Simulation summary

- Ga3YO6 in R3, #146: PET-OMAD-S (machine-learned potential) mean linear thermal expansion coefficient at 300 K 8.788 10⁻⁶/K, mean Grüneisen parameter at 300 K 1.443, heat capacity at constant pressure at 300 K 197.1 J/(mol K), entropy at 298.15 K 189.9 J/(mol K)
- Co4PrCaP4 in P4/mmm, #123: r²SCAN, harmonic vibrational entropy at 298 K by r2SCAN 251 J/(mol K), highest phonon at Γ without the LO shift by r2SCAN 372 cm⁻¹, most imaginary phonon (negative, or 0 if there is none) by r2SCAN 0 cm⁻¹, lowest optical phonon at Γ (negative if imaginary) by r2SCAN 102 cm⁻¹, mean phonon frequency by r2SCAN 242 cm⁻¹, zero-point energy by r2SCAN 44.9 meV per atom
- NiZnGa4 in P4/mcc: r²SCAN energy above hull 87 meV/atom, cohesive energy 3.01 eV/atom, states at Fermi level 0.35 per eV per atom, unenhanced Sommerfeld coefficient 4.98 mJ/(mol K²), density 7.28 g/cm³
- a-Sn15Ge10.1In9.8O65: r²SCAN+rVV10 (remark: a learned potential made the glass) vibrational entropy at 300 K 2.37 k_B per atom, zero-point energy 70.0 meV/atom
- Cu3AsF12 in Im-3m, #229: r²SCAN energy above hull 53 meV/atom, cohesive energy 3.47 eV/atom, states at Fermi level 0.40 per eV per atom, unenhanced Sommerfeld coefficient 14.9 mJ/(mol K²), density 3.73 g/cm³
- Pd8As2Te in C2/m: r²SCAN energy above hull 24 meV/atom, cohesive energy 4.05 eV/atom, states at Fermi level 0.39 per eV per atom, unenhanced Sommerfeld coefficient 10.1 mJ/(mol K²), density 10.57 g/cm³, formation energy with spin-orbit coupling -0.331 eV/atom
- PbSnSi2O8 in Cmmm, #65: r²SCAN lowest optical phonon at the zone centre (negative if imaginary) 89.70 cm⁻¹, mean linear thermal expansion coefficient at 300 K 5.017 10⁻⁶/K, mean Grüneisen parameter at 300 K 1.276, heat capacity at constant pressure at 300 K 208.6 J/(mol K), entropy at 298.15 K 180.2 J/(mol K)
- NiPtCo6 in C2/m, #12, ε_[100] = +1.2%, uniaxial: PBEsol+DMFT electronic heat capacity coefficient γ 127.68 mJ/(mol K²)
- Rb2NaC2O6 in R-3m, #166: r²SCAN energy above hull 15 meV/atom, cohesive energy 4.90 eV/atom, states at Fermi level 0.64 per eV per atom, unenhanced Sommerfeld coefficient 16.6 mJ/(mol K²), density 3.23 g/cm³
- PbIn3 in Pm-3m, #221: PBEsol lowest optical phonon at the zone centre (negative if imaginary) 42.07 cm⁻¹, mean linear thermal expansion coefficient at 300 K 25.40 10⁻⁶/K, mean Grüneisen parameter at 300 K 2.169, heat capacity at constant pressure at 300 K 105.16 J/(mol K), entropy at 298.15 K 234.56 J/(mol K)
- Lu6Cu23 in Fm-3m: r²SCAN energy above hull 24 meV/atom, cohesive energy 4.18 eV/atom, states at Fermi level 0.53 per eV per atom, unenhanced Sommerfeld coefficient 36.2 mJ/(mol K²), density 9.91 g/cm³
- ZnLaCaGe in F-43m, #216: r²SCAN energy above hull 136 meV/atom, cohesive energy 3.39 eV/atom, states at Fermi level 0.73 per eV per atom, unenhanced Sommerfeld coefficient 6.84 mJ/(mol K²), density 5.24 g/cm³
- Pt7Rh2La3 in R-3m, #166: r²SCAN energy above hull 15 meV/atom, cohesive energy 6.14 eV/atom, states at Fermi level 0.66 per eV per atom, unenhanced Sommerfeld coefficient 18.6 mJ/(mol K²), density 14.45 g/cm³, formation energy with spin-orbit coupling -0.917 eV/atom
- Zn2MnP2O8 in P2_1/c, #14: r²SCAN+U vibrational entropy (50 K) 20 J/(mol K), vibrational entropy (100 K) 68 J/(mol K), vibrational entropy (200 K) 164 J/(mol K), vibrational entropy (298 K) 244 J/(mol K), vibrational entropy (600 K) 422 J/(mol K), vibrational entropy (1000 K) 575 J/(mol K)
- RhTaCa in P4/nmm, #129: r²SCAN energy above hull 70 meV/atom, cohesive energy 5.49 eV/atom, states at Fermi level 0.56 per eV per atom, unenhanced Sommerfeld coefficient 3.99 mJ/(mol K²), density 7.70 g/cm³, formation energy with spin-orbit coupling -0.330 eV/atom
- CrSbS2 in Pc, #7: r²SCAN+rVV10 energy above hull 40 meV/atom, cohesive energy 3.87 eV/atom, states at Fermi level 0.16 per eV per atom, unenhanced Sommerfeld coefficient 1.52 mJ/(mol K²), density 4.89 g/cm³, formation energy with spin-orbit coupling -0.696 eV/atom
- V6InSi in Pm-3: r²SCAN energy above hull 105 meV/atom, cohesive energy 4.56 eV/atom, states at Fermi level 1.34 per eV per atom, unenhanced Sommerfeld coefficient 25.36 mJ/(mol K²), density 6.61 g/cm³
- Sr3NF3 in Pm-3m: r²SCAN vibrational entropy (50 K) 18.9 J/(mol K), vibrational entropy (100 K) 67.9 J/(mol K), vibrational entropy (200 K) 154.7 J/(mol K), vibrational entropy (298 K) 215.6 J/(mol K), vibrational entropy (600 K) 332.5 J/(mol K), vibrational entropy (1000 K) 420.0 J/(mol K)
- a-Hf21.4La14.3O64.3: r²SCAN+rVV10 (remark: a learned potential made the glass) vibrational entropy at 300 K 2.74 k_B per atom, zero-point energy 60.2 meV/atom
- Hf4N3S in P6_3/mmc, #194: r²SCAN energy above hull 104 meV/atom, cohesive energy 7.10 eV/atom, states at Fermi level 0.35 per eV per atom, unenhanced Sommerfeld coefficient 6.64 mJ/(mol K²), density 12.69 g/cm³, formation energy with spin-orbit coupling -1.751 eV/atom
- Ni7Sr in P-3, #147, element: Sr: a learned potential, harmonic, on a structure that the potential relaxed and DFT didn't ratio of the lowest phonon gap's upper edge to its lower (1 if there is no gap) by a learned potential 1, zero-point energy by a learned potential 34.7 meV per atom, vibrational entropy at 298 K by a learned potential 247.2 J/(mol K), mean frequency of Sr's vibrations by a learned potential 78 cm⁻¹
- GaCa3P in Pnma, #62: r²SCAN+rVV10 energy above hull 86 meV/atom, cohesive energy 3.47 eV/atom, states at Fermi level 0.31 per eV per atom, unenhanced Sommerfeld coefficient 3.65 mJ/(mol K²), density 2.69 g/cm³
- RhCuRb2Cl6 in Fm-3m, #225: r²SCAN vibrational entropy (50 K) 62 J/(mol K), vibrational entropy (100 K) 163 J/(mol K), vibrational entropy (200 K) 308 J/(mol K), vibrational entropy (298 K) 401 J/(mol K), vibrational entropy (600 K) 572 J/(mol K), vibrational entropy (1000 K) 698 J/(mol K)
- Ni2ZrMg in P4/mmm, #123: r²SCAN energy above hull 91 meV/atom, cohesive energy 4.43 eV/atom, states at Fermi level 0.65 per eV per atom, unenhanced Sommerfeld coefficient 6.12 mJ/(mol K²), density 6.24 g/cm³
- TiCrC2 in R3m: PBEsol+DMFT electronic heat capacity coefficient γ 0.672 mJ/(mol K²)
- In3Pt2Ba in C2/m, #12: r²SCAN energy above hull 47 meV/atom, cohesive energy 4.15 eV/atom, states at Fermi level 0.39 per eV per atom, unenhanced Sommerfeld coefficient 5.46 mJ/(mol K²), density 10.04 g/cm³, formation energy with spin-orbit coupling -0.696 eV/atom
- Pt7Co in I4/mmm, #139, +0.8% (001) biaxial strain: PBEsol+DMFT electronic heat capacity coefficient γ 109.92 mJ/(mol K²)
- GaRuMg in Pmmm, #47, +0.8% (100) biaxial strain: PBEsol+DMFT electronic heat capacity coefficient γ 5.787 mJ/(mol K²)
- SrZnSe2O8 in R-3, #148: r²SCAN vibrational entropy (50 K) 28 J/(mol K), vibrational entropy (100 K) 85 J/(mol K), vibrational entropy (200 K) 188 J/(mol K), vibrational entropy (298 K) 270 J/(mol K), vibrational entropy (600 K) 445 J/(mol K), vibrational entropy (1000 K) 589 J/(mol K)
- SnCaS3 in R-3, #148: r²SCAN isochoric heat capacity (50 K) 28.0 J/(mol K), isochoric heat capacity (100 K) 68.0 J/(mol K), isochoric heat capacity (200 K) 103.5 J/(mol K), isochoric heat capacity (298 K) 114.5 J/(mol K), isochoric heat capacity (600 K) 122.0 J/(mol K), isochoric heat capacity (1000 K) 123.5 J/(mol K)
- SnGaCu in F-43m, #216: r²SCAN lowest optical phonon at the zone centre (negative if imaginary) 127.6 cm⁻¹, mean linear thermal expansion coefficient at 300 K 18.60 10⁻⁶/K, mean Grüneisen parameter at 300 K 2.054, heat capacity at constant pressure at 300 K 75.60 J/(mol K), entropy at 298.15 K 122.04 J/(mol K)
- Ba5Sb in C2/m, #12: r²SCAN energy above hull 82 meV/atom, cohesive energy 2.60 eV/atom, states at Fermi level 0.88 per eV per atom, unenhanced Sommerfeld coefficient 12.42 mJ/(mol K²), density 3.87 g/cm³, formation energy with spin-orbit coupling -0.476 eV/atom